DFT results

With DFT-r2SCAN, we obtain for CoO2Sr2Te2Zn (#156) (remark: another spin order may be lower) a net magnetic moment of 3.00 μB/formula unit. With r²SCAN+rVV10, we obtain for BiMgNi2 (#143) (remark: the magnetic order is undecided) a net magnetic moment of 0.7 μB/formula unit.